| Crystal | Symmetry | Method | Volume of the conventional unit cell [Å³] | Number of atoms in the cell |
|---|---|---|---|---|
| Mg$_2$GeSiN$_4$ | Pc | r2SCAN+rVV10 | 177.6 | 16 |